Computed values

* SiSn (space group R-3m): DFT (PBEsol) elastic stiffness coefficient c13 41.28 GPa, elastic stiffness coefficient c33 114.7 GPa, elastic stiffness coefficient c44 22.76 GPa, Poisson's ratio (Hill) 0.333, calculated Vickers hardness (empirical relation) 3.049 GPa, polycrystalline longitudinal sound velocity 4.196 km/s
* Y2ThS4 (space group P4/mmm): r2SCAN meta-GGA compression modulus 93 GPa